First-principles data

Calculations on C substituting for B in Ta2FeB2 (P4/mbm) (1 in 12) with r2SCAN meta-GGA yield a cell length a of 5.886 angstrom, a c of 3.228 angstrom, a d$_{avg}$ (doped site to nearest atom) of 1.710 angstrom and a ΔV$_{atom}$/V$_{atom}$ of -0.576 %.